First-principles data

formula	space group	theory	exothermicity of the reaction with Mg(s) [eV per Mg atom]	weight gain in the first step of magnesium uptake [%]
orthorhombic RbC9	Cmme, no. 67	DFT-r2SCAN	0.00	0.0